Computed values

## ε-FeSi (P213), Sn substituting for Fe, 6.25% Sn
PBEsol+SOC results
net magnetic moment of the simulation cell (spin only): 2.005 Bohr magnetons
largest local magnetic moment (spin contribution): 0.356 Bohr magnetons
maximum absolute site-resolved orbital moment m_orb: 0.008 Bohr magnetons

## orthorhombic yttrium orthotantalate (Pmn21, no. 31), neutral antisite yttrium on the tantalum sublattice, 24-atom host supercell
mBEEF results
net magnetic moment of the simulation cell (spin only): 2 Bohr magnetons
largest local magnetic moment (spin contribution): 0.620 Bohr magnetons

## monoclinic Pb5Cd2Se2Te5 (Cm, no. 8), antimony substitutional on tellurium (site 4 of 5), 1-in-15 replacement
r2SCAN+rVV10 results
remark: doubtful
net magnetic moment of the simulation cell (spin only): 0.406 Bohr magnetons
largest local magnetic moment (spin contribution): 0.073 Bohr magnetons

## rhombohedral Al2B4N5As (R3, no. 146), neutral interstitial boron, 48-atom host supercell
r²SCAN results
net magnetic moment of the simulation cell (spin only): 1 Bohr magnetons
largest local magnetic moment (spin contribution): 0.141 Bohr magnetons

## tetragonal AgCu2BiF8 (I422, no. 97), chromium substitutional on copper, 1-in-4 replacement
r2SCAN+rVV10 results
remark: doubtful: the moment doesn't fit the electron count, so bands are partly filled on this k-mesh
net magnetic moment of the simulation cell (spin only): 6.683 Bohr magnetons
largest local magnetic moment (spin contribution): 3.144 Bohr magnetons

## monoclinic aluminum orthoniobate (P2/c, no. 13), zinc substitutional on aluminum, 1-in-8 replacement
r²SCAN results
net magnetic moment of the simulation cell (spin only): 1 Bohr magnetons
largest local magnetic moment (spin contribution): 0.082 Bohr magnetons

## orthorhombic lanthanum gallium oxide (Pnma, no. 62), niobium substitutional on lanthanum, 1-in-8 replacement
GGA-PBEsol results
net magnetic moment of the simulation cell (spin only): 2 Bohr magnetons
largest local magnetic moment (spin contribution): 1.002 Bohr magnetons

## tetragonal ordered AlAs0.2Sb0.8 (I-4, no. 82), neutral hydrogen interstitial, 40-atom host supercell
LDA results
remark: doubtful
net magnetic moment of the simulation cell (spin only): 0.242 Bohr magnetons
largest local magnetic moment (spin contribution): 0.041 Bohr magnetons

## Mg7NiO8 (P4/mmm), Cu substituting for Mg (site 3 of 4), 1 in 28
r2SCAN+rVV10 results
remark: doubtful
net magnetic moment of the simulation cell (spin only): 7 Bohr magnetons
largest local magnetic moment (spin contribution): 1.682 Bohr magnetons

## Ag2Cu2O3 (C222)
LDA results
net magnetic moment of the simulation cell (spin only): 0.000 Bohr magnetons
largest local magnetic moment (spin contribution): 0.000 Bohr magnetons

## kesterite copper zinc tin sulphide, rhodium substitutional on tin, 1-in-4 replacement
GGA-PBEsol results
remark: doubtful
net magnetic moment of the simulation cell (spin only): 0.991 Bohr magnetons
largest local magnetic moment (spin contribution): 0.422 Bohr magnetons

## rhombohedral Te4O9 (R-3, no. 148), copper substitutional on tellurium (6-fold site), 1-in-8 replacement
rev-vdW-DF2 results
remark: doubtful: the moment doesn't fit the electron count, so bands are partly filled on this k-mesh
net magnetic moment of the simulation cell (spin only): 0.584 Bohr magnetons
largest local magnetic moment (spin contribution): 0.046 Bohr magnetons